CsK3Ag2P2 (Pm) by r²SCAN+rVV10 => conventional cell volume 233.9 Å³, number of formula units Z 1
NaMn2FeO6 (Cm) by PBE => volume of the unit cell 442.4 Å³, number of formula units Z 4, volume per atom 11.06 Å³
HfAu4Zn (C2/m) by HISS => volume of the conventional unit cell 209.2 Å³, number of formula units Z 2
TbMgIn (P-62m) by PBE => unit cell volume 232.2 Å³, number of formula units Z 3
Ta2MoReS8 (Cm) by PBE+D3(BJ) => cell volume V 425.7 Å³, number of atoms in the cell 24
skutterudite LaRu4P12 by rVV10 => unit cell volume (34 atoms) 550.1 Å³
TiVW2 (P4/mmm) by r2SCAN => unit cell volume 60.62 Å³, number of formula units Z 1
Ca3Cu4Al4 (I-43m) by r2SCAN => volume of the conventional unit cell 438.7 Å³, number of formula units Z 2, volume per atom 19.94 Å³
Zr2CoCuGe2 (P3m1) by r²SCAN+rVV10 => conventional cell volume 95.34 Å³, number of formula units Z 1
Ag4Au3Zn4 (Imm2) by r2SCAN => volume of the unit cell (22 atoms) 359.3 Å³
Ti2Sn (P63/mmc) by LDA => unit cell volume 103.1 Å³, number of atoms in the cell 6
zinc-blende AlP by SCAN => unit cell volume (Z = 4) 163.7 Å³
chalcopyrite ZnSnAs2 by PBEsol+U => volume of the unit cell (16 atoms) 396.8 Å³, volume per atom 24.80 Å³
CsK2BiO3 (P213) by HSE06 => conventional cell volume 652.4 Å³, number of formula units Z 4
Bi2CuS3 (P-1) by r²SCAN+rVV10 => volume of the unit cell 589.7 Å³, number of formula units Z 4
LiHf6Zr10O29N (P1) by r2SCAN => conventional cell volume 563.5 Å³, number of atoms in the cell 47
delta-AuSn by rev-vdW-DF2 => unit cell volume 93.60 Å³, number of atoms in the cell 4
AuCuSb (F-43m) by HSE06 => volume of the conventional unit cell (Z = 4) 246.0 Å³
ZrNF (P21/c) by HSE06 => unit cell volume 151.3 Å³, number of formula units Z 4
GeSiO4 (P3121) by HSE06 => unit cell volume 242.3 Å³, number of formula units Z 3
Ga2AlB2N5 (R3m) by PET-MAD-S 1.6 (machine-learned potential) => volume of the conventional unit cell (hexagonal axes, 60 atoms) 538.4 Å³, volume per atom 8.973 Å³
SrNi2BiP (I4mm) by PBEsol => volume of the unit cell 195.9 Å³, number of atoms in the cell 10
PbCdSeTe (R3m) by revTPSS => volume of the unit cell (hexagonal axes) 338.3 Å³, number of atoms in the cell 12
CaNi4S8 (R-3m) by HSE06 => unit-cell volume (hexagonal axes) 769.0 Å³, number of atoms in the cell 39